First-principles data

Compound  Symmetry  Case  Functional  Electronic specific-heat coefficient γ [mJ/(mol K²)]
Nb8Re  I4/mmm  at 12 GPa  PBEsol+DMFT  24.345
Fe2Ni intermetallic  Immm  +2% biaxial strain parallel to (010), zero out-of-plane strain  PBEsol+DMFT  47.94